Calculated properties

| Crystal | Symmetry | Theory | Result | experimental value |
|---|---|---|---|---|
| C8H12I2 | No. 15 | r2SCAN + SOC | SOC-induced valence-band spin splitting 0.00 meV; linear-in-k valence-band spin-splitting parameter 0.00 eV Å; spin-orbit-induced spin splitting in the conduction band 0.00 meV; CB spin-splitting coefficient α 0.00 eV Å | - |
| BaFPZn | No. 129 | HSE06 + SOC | carrier concentration n = p in the undoped material at 600 K 5.6e+14 cm^-3; carrier concentration n = p in the undoped material at 900 K 4.9e+16 cm^-3 | - |
| Al12La | No. 139 | r²SCAN | calculated electronic band gap 0.00 eV | - |
| cubic monocalcium silicate perovskite | - | r2SCAN+D3(BJ) | lowest optical-branch frequency at the BZ center (negative for an imaginary mode) 240.5 1/cm; orientationally averaged electronic relative permittivity εr,∞ 3.545; static refractive index n(0) averaged over directions 1.883; refractive index difference ne − no 0.000 | CaSiO3 (wollastonite, P-1): refractive index = 1.635 (single crystal, at 589 nm, mean index of biaxial crystal); CaSiO3 (wollastonite, triclinic, P-1): size of the birefringence = 0.014 (at 589 nm, natural mineral) |